{"compound": "SrY3Rh8", "space_group": "R3m", "method": "r2SCAN", "ρλ product along the least favorable axis [×10⁻¹⁶ Ω m²]": 17.0}
{"compound": "Ga4HgAs4Se", "space_group": "R3m", "method": "r2SCAN+rVV10", "shear modulus [GPa]": 38.4, "elastic modulus [GPa]": 97.4, "Poisson's ratio": 0.27, "calculated density [g/cm3]": 6.05, "bulk modulus of elasticity [GPa]": 70.0, "elastic anisotropy index Aᵁ": 0.61}
{"compound": "BiS (bismuth monosulfide)", "space_group": "Pnma", "method": "r2SCAN+rVV10", "atomic volume [A^3/atom]": 27.5}
{"compound": "Ca5AsN5", "space_group": "Pbcm", "method": "r2SCAN", "energy separation between the two highest valence bands [eV]": 0.00}
{"compound": "zinc nickel iridium oxide (Zn2NiIrO6)", "space_group": "P2_1/c", "method": "r2SCAN+U", "single-crystal elastic constant C44 [GPa]": 65.4, "single-crystal elastic constant C55 [GPa]": 80.9, "single-crystal elastic constant C66 [GPa]": 73.2, "single-crystal elastic constant C15 [GPa]": -4.2, "single-crystal elastic constant C25 [GPa]": -1.6, "single-crystal elastic constant C35 [GPa]": -4.7}
{"compound": "neodymium titanium oxide (Nd3Ti4O12)", "space_group": "Pnma", "method": "r2SCAN+U shifted to the HSE06 gap", "n∞": 2.35, "electronic contribution to the dielectric constant": 5.53, "long-wavelength birefringence": 0.277, "optical birefringence at 589 nm": 1.294, "photon energy at which the direct absorption coefficient reaches 1 μm⁻¹ [eV]": 1.55}
{"compound": "Sr2CrMoO6", "space_group": "C2/m", "method": "r2SCAN+U", "calculated density [g/cm3]": 5.77}
{"compound": "niobium tin sulfide (Nb3SnS6)", "space_group": "P6_322", "system": "vanadium dopant on a Nb site (site 2 of 2), 1 out of 12", "method": "PBEsol", "substitution energy E_sub [eV]": 0.70}
{"compound": "hafnium aluminum phosphide (Hf6AlP2)", "space_group": "Fddd", "method": "r2SCAN+rVV10", "formation energy from the elements [eV per atom]": -0.88}
{"compound": "lanthanum platinum aluminum silicide (LaPt2Al4Si)", "space_group": "P4/nmm", "method": "r2SCAN", "atomic volume [A^3/atom]": 18.6}
{"compound": "Lu-Ag-Al compound Lu3Ag2Al", "space_group": "P-3m1", "method": "PBEsol", "elastic stiffness constant C33 [GPa]": 145.6, "elastic stiffness constant C44 [GPa]": 30.56, "orientationally averaged unscreened plasma frequency [eV]": 3.585, "in-plane Drude plasma frequency [eV]": 3.824, "Drude ħω_p (c-axis component) [eV]": 3.052, "ρ0λ averaged over transport directions [10⁻¹⁶ Ω m²]": 16.03}
{"compound": "CuC4N2H4Cl2", "space_group": "C2/m", "system": "two-dimensional structure, 2L", "method": "r2SCAN+D3(BJ)-ATM", "cleaving energy [J m⁻²]": 0.30}
{"compound": "ordered Hf0.5Zr0.5O2", "space_group": "I4_1md", "method": "GW (G0W0@r2SCAN)", "calculated band gap Eg [eV]": 5.97}
{"compound": "Y2Si3O3N4", "space_group": "P2_1", "method": "r2SCAN+U ΔSCF, scaled to measurement", "estimated lowest 4f→5d absorption energy of Ce³⁺ [eV]": 3.01}
{"compound": "CsOsC3O3Cl3", "space_group": "P21/c", "method": "HSE06", "calculated band gap Eg [eV]": 5.08}
{"compound": "scandium nickel silicide (Sc6Ni2Si)", "space_group": "Immm", "method": "r2SCAN", "atomic volume [A^3/atom]": 19.3}
{"compound": "ordered BeTe0.5Se0.5", "space_group": "Pna2_1", "method": "r2SCAN+rVV10", "K0 [GPa]": 70}
{"compound": "In3AlBi4", "space_group": "P-43m", "method": "Boltzmann equation in r2SCAN", "Wigner coherence term as a fraction of the total lattice thermal conductivity at 300 K (r2SCAN, Boltzmann transport) [%]": 1.27, "average relative linewidth ⟨Γ/ω⟩ at 300 K from the r2SCAN phonon Boltzmann equation [%]": 0.85}
{"compound": "V6NS2", "space_group": "C2/m", "method": "r2SCAN", "V–N nearest-neighbor distance [Å]": 1.99, "V–S nearest-neighbor distance [Å]": 2.35}
{"compound": "lanthanum yttrium iron oxide (La3YFe4O12)", "space_group": "Pm", "system": "at 600 kelvin", "method": "r2SCAN+U", "lattice thermal conductivity along the a axis within a single 100 nm grain [W/m-K]": 2.1, "intragrain lattice thermal conductivity along b for a grain size of 100 nm [W/m-K]": 2.1, "intragrain lattice thermal conductivity along c for a grain size of 100 nm [W/m-K]": 1.9}
{"compound": "Mn-Cu-Zn-Al compound MnCu4ZnAl2", "space_group": "P4/mmm", "method": "PET-OMat-S (machine-learned potential)", "G_VRH [GPa]": 37.82, "Hill Young's modulus EH [GPa]": 102.7, "elastic stiffness constant C11 [GPa]": 205.9, "elastic stiffness constant C12 [GPa]": 35.40, "elastic stiffness constant C13 [GPa]": 118.1, "elastic stiffness constant C33 [GPa]": 128.4}
{"compound": "ordered Ga2.5Al0.5BN4", "space_group": "P3m1", "method": "HSE06", "cell length a [Å]": 3.037, "unit cell dimension c [Å]": 19.80, "calculated density [g/cm3]": 5.347, "mean NN distance [Å]": 1.786, "shortest B nearest-neighbour distance [Å]": 1.500, "maximum distance from B to its first-shell neighbors [Å]": 1.509}
{"compound": "strontium lanthanum gallium oxide (SrLaGa3O7)", "space_group": "Cmm2", "system": "Vac_Ga, at (0, 0.36, 0.54), Wyckoff 4e, for the growth condition that minimizes the defect's E_f", "method": "r2SCAN with HSE06 band edges", "formation energy in the -3 charge state with the Fermi level at the valence band maximum [eV]": 11.35}
{"compound": "Cr-W compound Cr3W5", "space_group": "Im-3m", "method": "HSE06", "calculated band gap Eg [eV]": 0.00}